trigonal Rb2CsAt3 in No. 164 was studied in rSCAN, where its cell volume V (Z = 1) equals 345.6 Å³ and its volume per atom equals 57.60 Å³.